First-principles data

crystal; space group; theory; cell volume [Å³]; number of formula units Z
Sc6Mn16Pd7; Fm-3m, cubic; DFT-PBE; 1894; 4